Calculated properties

Formula; Space group; Case; measured; Theory; Remark; Result
Au9 Pd2 Sr3; Immm; -; -; r2SCAN meta-GGA; -; "formation energy relative to the convex hull 32 meV per atom; energy of cohesion 3.75 eV/atom; density of states at the Fermi energy 0.32 per eV per atom; bare linear specific-heat coefficient γb 10.6 mJ/(mol K²); crystal density 12.29 g cm⁻³; DFT+SOC formation energy -0.573 eV/atom"
Pt3 Sc1 Ti2; P2/m; -; -; r2SCAN meta-GGA; -; "formation energy relative to the convex hull 61 meV per atom; energy of cohesion 6.13 eV/atom; density of states at the Fermi energy 0.58 per eV per atom; bare linear specific-heat coefficient γb 8.22 mJ/(mol K²); crystal density 12.45 g cm⁻³; DFT+SOC formation energy -1.043 eV/atom"
Ag1 Ba1 Se1 Te2 Y1; Cmcm; -; -; r²SCAN+rVV10; -; "isochoric molar heat capacity at 50 K 78.0 J/(mol K); isochoric molar heat capacity at 100 K 123.0 J/(mol K); isochoric molar heat capacity at 200 K 142.2 J/(mol K); isochoric molar heat capacity at 298 K 146.4 J/(mol K); isochoric molar heat capacity at 600 K 148.8 J/(mol K); isochoric molar heat capacity at 1000 K 149.4 J/(mol K)"
Co3 Ru1; P6̄m2; -; -; r2SCAN meta-GGA; -; "specific heat (300 K) 0.356 J/g·K; electronic part of the specific heat 2.4 J/(mol K)"
Se2 V3; I4/mmm; -; -; PBEsol+DMFT; -; Sommerfeld coefficient 11.240 mJ/(mol K²)
HfZrV2Si2; I4mm; -; -; PBEsol+DMFT; -; Sommerfeld coefficient 9.306 mJ/(mol K²)
Ni5 Zn1; Pmmn; -; -; r2SCAN meta-GGA; -; "formation energy relative to the convex hull 26 meV per atom; energy of cohesion 4.18 eV/atom; density of states at the Fermi energy 0.94 per eV per atom; bare linear specific-heat coefficient γb 13.26 mJ/(mol K²); crystal density 9.17 g cm⁻³"
Cu2 Sb2 Se5; C2/m; -; -; r²SCAN+rVV10; -; "formation energy relative to the convex hull 77 meV per atom; energy of cohesion 3.21 eV/atom; density of states at the Fermi energy 0.53 per eV per atom; bare linear specific-heat coefficient γb 11.16 mJ/(mol K²); crystal density 5.75 g cm⁻³; DFT+SOC formation energy -0.164 eV/atom"
G-phase Mn₆Ni₁₆Si₇; -; -; -; r2SCAN meta-GGA; -; "formation energy relative to the convex hull 0.0 meV per atom; energy of cohesion 4.88 eV/atom; density of states at the Fermi energy 0.56 per eV per atom; bare linear specific-heat coefficient γb 38.6 mJ/(mol K²); crystal density 7.22 g cm⁻³"
Ba2 Ge1 Pt4 Sb3; P4̄m2; -; -; r2SCAN meta-GGA; -; "formation energy relative to the convex hull 18 meV per atom; energy of cohesion 4.70 eV/atom; density of states at the Fermi energy 0.48 per eV per atom; bare linear specific-heat coefficient γb 11.3 mJ/(mol K²); crystal density 10.56 g cm⁻³; DFT+SOC formation energy -0.839 eV/atom"
anti-CdI2-type dititanium oxide (Ti2O); -; -1% axial strain in the [11̄00] direction; -; PBEsol+DMFT; -; Sommerfeld coefficient 3.069 mJ/(mol K²)
B4 Nb5 Ru10 Zn1; P4/m; -; -; r2SCAN meta-GGA; -; "formation energy relative to the convex hull 0.0 meV per atom; energy of cohesion 6.57 eV/atom; density of states at the Fermi energy 0.34 per eV per atom; bare linear specific-heat coefficient γb 16.0 mJ/(mol K²); crystal density 10.1 g cm⁻³"
Be3 Cr4 Ru8 Sn1; Pm3̄m; -; -; PBEsol+DMFT; -; Sommerfeld coefficient 63.18 mJ/(mol K²)
glassy Si₀.₃Zr₀.₂₇Hf₀.₂₄Al₀.₁₉O₁.₁₄N₀.₅₁; -; -; -; r²SCAN+rVV10; a learned potential made the glass; "vibrational entropy S_vib at room temperature 1.96 k_B per atom; zero-point energy (ZPE) 84.1 meV per atom"
Al1 Hf2 Zn3; P6₃/mmc; -; -; r2SCAN meta-GGA; -; "formation energy relative to the convex hull 1 meV per atom; energy of cohesion 3.82 eV/atom; density of states at the Fermi energy 0.50 per eV per atom; bare linear specific-heat coefficient γb 7.02 mJ/(mol K²); crystal density 9.85 g cm⁻³; DFT+SOC formation energy -0.360 eV/atom"
Ag2 Ir1 Mg6; P3̄m1; -; -; r2SCAN meta-GGA; -; "formation energy relative to the convex hull 100 meV per atom; energy of cohesion 2.73 eV/atom; density of states at the Fermi energy 0.36 per eV per atom; bare linear specific-heat coefficient γb 7.74 mJ/(mol K²); crystal density 5.59 g cm⁻³; DFT+SOC formation energy -0.150 eV/atom"
TaRh; Cmcm; -; -; PBEsol+DMFT; -; Sommerfeld coefficient 3.404 mJ/(mol K²)
Al2Si2O5(OH)4; P1; -; standard entropy 202.9 J/(mol K) (kaolinite, 298.15 K, calorimetry); r²SCAN+rVV10; -; "phonon entropy Sph(50 K) 7 J/(mol K); phonon entropy Sph(100 K) 34 J/(mol K); phonon entropy Sph(200 K) 112 J/(mol K); phonon entropy Sph(298 K) 194 J/(mol K); phonon entropy Sph(600 K) 396 J/(mol K); phonon entropy Sph(1000 K) 578 J/(mol K)"
Au4 Ba3 Sn4; Immm; -; -; r2SCAN meta-GGA; -; "formation energy relative to the convex hull 35 meV per atom; energy of cohesion 3.68 eV/atom; density of states at the Fermi energy 0.57 per eV per atom; bare linear specific-heat coefficient γb 14.9 mJ/(mol K²); crystal density 8.65 g cm⁻³; DFT+SOC formation energy -0.706 eV/atom"
Cl8 Na1 Np1 Tl2; P2/m; -; -; r²SCAN+rVV10; -; "formation energy relative to the convex hull 108 meV per atom; energy of cohesion 3.43 eV/atom; density of states at the Fermi energy 0.18 per eV per atom; bare linear specific-heat coefficient γb 5.3 mJ/(mol K²); crystal density 4.30 g cm⁻³; DFT+SOC formation energy -1.630 eV/atom"
La4 Pt1 Zn3; P4/mmm; -; -; r2SCAN meta-GGA; -; "formation energy relative to the convex hull 42 meV per atom; energy of cohesion 3.76 eV/atom; density of states at the Fermi energy 0.87 per eV per atom; bare linear specific-heat coefficient γb 16.40 mJ/(mol K²); crystal density 7.57 g cm⁻³; DFT+SOC formation energy -0.529 eV/atom"
Fe₃Se₄ (triiron tetraselenide); P1̄; -; Fe3Se4 (monoclinic, pseudo NiAs type, C2/m): density 6.52 g/cm³ (powder, 293 K, X-ray density from cell, neutron diffraction); r2SCAN meta-GGA; -; "formation energy relative to the convex hull 108 meV per atom; energy of cohesion 3.75 eV/atom; density of states at the Fermi energy 0.31 per eV per atom; bare linear specific-heat coefficient γb 5.11 mJ/(mol K²); crystal density 5.56 g cm⁻³"
Ir2 Ni1; Cmcm; -; -; PBEsol+DMFT; -; Sommerfeld coefficient 9.414 mJ/(mol K²)
Ru1 Ti3 Zn2; -; (101) film, approximately 9 Å thick, {310} in cubic notation, with zirconium replacing the outermost titanium; -; PBEsol+DMFT; -; Sommerfeld coefficient 9.132 mJ/(mol K²)
amorphous Bi67W33 oxide; -; -; -; r²SCAN+rVV10; "a learned potential made the glass; the cells have voids"; "vibrational entropy S_vib at room temperature 3.21 k_B per atom; zero-point energy (ZPE) 59.9 meV per atom"
Hf1 Te1; P4/nmm; -; -; r²SCAN+rVV10; -; "formation energy relative to the convex hull 12 meV per atom; energy of cohesion 5.40 eV/atom; density of states at the Fermi energy 0.56 per eV per atom; bare linear specific-heat coefficient γb 2.62 mJ/(mol K²); crystal density 10.27 g cm⁻³; DFT+SOC formation energy -0.799 eV/atom"
Al1 Au4 Mg2 Y1; R3̄m; -; -; r2SCAN meta-GGA; -; "formation energy relative to the convex hull 75 meV per atom; energy of cohesion 3.75 eV/atom; density of states at the Fermi energy 0.33 per eV per atom; bare linear specific-heat coefficient γb 6.24 mJ/(mol K²); crystal density 10.47 g cm⁻³; DFT+SOC formation energy -0.665 eV/atom"
Al1 B2 Ru2; I4/mmm; -; -; r2SCAN meta-GGA; -; "formation energy relative to the convex hull 96 meV per atom; energy of cohesion 6.13 eV/atom; density of states at the Fermi energy 0.27 per eV per atom; bare linear specific-heat coefficient γb 3.25 mJ/(mol K²); crystal density 7.78 g cm⁻³"
NbAl3; P4/mmm; -; -; r2SCAN meta-GGA; -; "frequency of the lowest Γ-point optical mode (negative values denote imaginary frequencies) 102.1 cm⁻¹; directionally averaged linear coefficient of thermal expansion (CTE) at room temperature 11.20 ppm/°C; CTE perpendicular to c at room temperature 11.68 ppm/°C; linear expansion coefficient α∥c at room temperature 10.25 ppm/°C; Grüneisen parameter at room temperature 1.671; isobaric heat capacity at room temperature 92.64 J/(mol K)"
Zr5Sn3N; P63/mcm; -; -; r2SCAN meta-GGA; -; "formation energy relative to the convex hull 0.0 meV per atom; energy of cohesion 5.73 eV/atom; density of states at the Fermi energy 0.50 per eV per atom; bare linear specific-heat coefficient γb 10.62 mJ/(mol K²); crystal density 7.67 g cm⁻³; DFT+SOC formation energy -0.953 eV/atom"
Al1 Co5; P6̄2m; (101̄0) facet, 11.2 Å thick layer; -; PBEsol+DMFT; -; Sommerfeld coefficient 111.42 mJ/(mol K²)
Sc1 Te2 Y1; P3̄m1; -; -; r²SCAN+rVV10; -; "formation energy relative to the convex hull 13 meV per atom; energy of cohesion 4.85 eV/atom; density of states at the Fermi energy 0.64 per eV per atom; bare linear specific-heat coefficient γb 6.04 mJ/(mol K²); crystal density 5.91 g cm⁻³; DFT+SOC formation energy -1.448 eV/atom"